DFT results

- In<sub>2</sub>B<sub>4</sub>N<sub>3</sub>P<sub>3</sub> (space group C222): DFT-r2SCAN conventional cell volume 283.0 Å³, number of atoms in the cell 24, volume per atom 11.79 Å³
- Sc<sub>2</sub>TlSe (space group R3m): MS1 volume of the unit cell (hexagonal axes, 12 atoms) 274.6 Å³
- SmGa2 (space group P6/mmm): DFT-r2SCAN volume of the unit cell (3 atoms) 65.10 Å³
- SrGa<sub>2</sub>S<sub>4</sub> (space group I422): HSE12 unit cell volume (Z = 2) 332.6 Å³, volume per atom 23.75 Å³